[DFT (r2SCAN)] cubic perovskite barium zirconate: cell volume = 74.40 Å³, number of formula units Z = 1
[PET-OMat-S (machine-learned potential)] Hf4Pt4Zn3Cd [P-1]: volume of the unit cell = 213.3 Å³, number of atoms in the cell = 12